DFT results

YNiNbO5 [P-1, triclinic] by r2SCAN+U -> magnetisation 0.00 T, lead of parallel spins over the best other order -50 meV per magnetic atom